Formula & Space group & Method & Remark & Result \\
\hline
Y$_2$MnRu$_2$ & Immm & PBEsol+SOC & other calculations of this phase find no net moment & net moment per formula unit 3.32 μB \\
LaZn$_5$ & P6/mmm & r2SCAN+rVV10 & - & total magnetic moment 0.00 μB per formula unit \\
CoFe & P2/c & DFT-LDA & another spin order may be lower & total magnetic moment 3.94 μB/formula unit \\
CoMn$_2$O$_6$ & C2/m & r2SCAN+U+rVV10 & - & magnetic moment 7.00 μB/formula unit \\
Zr$_4$Ti$_7$SbO$_{24}$ & P1 & r2SCAN meta-GGA & - & net magnetic moment 0.00 μB per formula unit \\
AcPd$_2$Pb & Pmma & r2SCAN meta-GGA & - & magnetic moment 0.00 μB/formula unit \\
ZnSeO$_3$ & Pnma & r2SCAN meta-GGA & - & total magnetic moment 0.00 μB/formula unit \\
C15 HfCr$_2$ & - & DFT (PBE) & - & magnetic moment 0.00 μB/formula unit \\
CoCuAl2 & P4/mmm & DFT-LDA & - & magnetic moment 0.00 μB/formula unit \\
MgB12H9 & Cm & r2SCAN meta-GGA & - & net moment m per formula unit 0.00 μB \\
Ba$_5$Sc$_2$NbO$_9$Br$_2$ & P4mm & r2SCAN meta-GGA & the magnetic order is undecided & total spin moment 0.71 μB/formula unit \\
Cu4IBr3 & P-43m & r2SCAN+rVV10 & - & total spin moment 0.00 μB per formula unit \\
Y3In & P63/mmc & DFT (PBEsol) & - & magnetic moment 0.00 μB per formula unit \\
CsAlSe2 & C2/c & r2SCAN meta-GGA & - & total magnetic moment 0.00 μB/formula unit \\
GdTe$_2$ & P4/nmm & r2SCAN meta-GGA & the magnetic order is undecided & magnetic moment 0.00 μB/formula unit \\
Ta2Te3 & C2/m & rev-vdW-DF2 & - & net moment per formula unit 0.00 μB \\
V$_4$MoS$_4$ & I4/m & r2SCAN meta-GGA & - & net moment m per formula unit 0.00 μB \\
CuCd$_2$Cl$_6$ & C2/m & r2SCAN+rVV10 & - & total spin moment per formula unit 1.00 μB \\
Nb$_8$GaC$_4$ & C2/m & r2SCAN meta-GGA & - & magnetic moment 0.00 μB/formula unit \\
PdNi & C2/m & DFT-LDA & - & magnetic moment 1.03 μB/formula unit \\
Ba$_2$CoB$_2$O$_6$ & R-3m & mBEEF & another spin order may be lower & net moment m per formula unit 3.00 μB \\
LiLa$_{20}$Ag$_3$S$_{32}$ & I-4 & r2SCANh & - & magnetic moment per formula unit 0.00 μB \\
C$_2$NF$_3$ & R3m & HSE06+D3 & - & net moment 0.00 μB/formula unit \\
Mn$_2$Al$_3$ & I4/mmm & AM05 & other calculations of this phase find no net moment & total magnetic moment 2.77 μB/formula unit \\